Calculated properties

r²SCAN gives Hf4CuAg (P4/mmm) a mean ε2 over 800–2500 nm (interband only, no Drude term) of 37. HSE06 gives Mg_{Ga}-Mg_{Ga} in wurtzite GaN (P6_3mc) (remark: shallow levels aren't counted) a highest charge state in which the defect is stable of -1 e and a lowest stable net charge of -2 e. r²SCAN+U predicts that the (001) surface of orthorhombic Fe2GdBaO5 (Pmma) (terminated by half a plane of Ba2O2 over Fe, from the bulk band edges) has a surface ionization potential (IP) of 1.95 eV. r²SCAN+rVV10 gives monoclinic Sc2YTe4 (C2/m) a reflectivity at 450 nm of 32 %, a reflectivity at 550 nm of 33 %, a reflectivity at 633 nm of 29 % and a reflectivity at 650 nm of 28 %. r²SCAN+rVV10 gives Mn2CrSbS6 (Cm) a heat of formation of -0.76 eV per atom. r²SCAN predicts that orthorhombic CuPtMg2 (Pmmm) has a density of states at the Fermi level with spin-orbit coupling of 0.29 per eV per atom and a cohesive energy including spin-orbit coupling of 3.58 eV per atom. r²SCAN gives HfZr2Si2 (P4/mbm) a density of states at the Fermi level with spin-orbit coupling of 0.73 per eV per atom and a cohesive energy including spin-orbit coupling of 6.21 eV per atom. PET-MAD-S 1.6+D3(BJ) (machine-learned potential) predicts that orthorhombic ZnCdSeTe (I2_12_12_1) has a heat of formation of -0.66 eV per atom. r²SCAN gives monoclinic Nb2Ta4C3P3 (C2/c) an average net Bader charge per Ta atom of 1.70 e, an average net Bader charge per Nb atom of 1.51 e, an average net Bader charge per C atom of -1.95 e and an average net Bader charge per P atom of -1.33 e. r²SCAN gives tetragonal Ga2IrHf2 (P4/mnc) a N_5d(E_F) of Hf in states/(eV·Hf atom) of 0.19, a N_5d(E_F) of Ir in states/(eV·Ir atom) of 0.12, a N_4s(E_F) of Ga in states/(eV·Ga atom) of 0.003 and a N_4p(E_F) of Ga in states/(eV·Ga atom) of 0.039. r²SCAN predicts that tetragonal InPS4 (I-4) (+1.5% uniaxial strain along [001]) has a mean ε_trans of -0.712 %. r²SCAN+rVV10 gives Fm-3m Al(111) on Pnma LaGaO3(110), fit 3 (remark: this method failed a lab check: work of separation) an interface separation energy of 1.44 J/m2. r²SCAN predicts that tetragonal Ca2KRbP2 (P4mm) has a V/N of 32.2 Å^3/atom. HSE06+SOC predicts that electrons in LaBiO3 (R3c) has a S (600 K, doping 1e+18 cm⁻³) of -731 uV/K, a S (600 K, doping 1e+19 cm⁻³) of -532 uV/K, a S (600 K, doping 1e+20 cm⁻³) of -335 uV/K and a S (600 K, doping 1e+21 cm⁻³) of -142 uV/K. HSE06 gives triclinic W2O13P3 (P-1) a maximum absolute local magnetic moment on W (atomic-sphere integration) of 0.33 Bohr magnetons. r²SCAN gives tetragonal TaIrMgO6 (P4_2nm) a pressure coefficient of the band gap dE_g/dP of 3.6 meV/GPa, a calculated ∂E_g/∂(ln V) of -0.73 eV, a calculated direct-gap volume deformation potential a_V of -0.68 eV, a logarithmic volume derivative of the magnetic moment of 0.15 and a bulk modulus under hydrostatic loading of 201 GPa.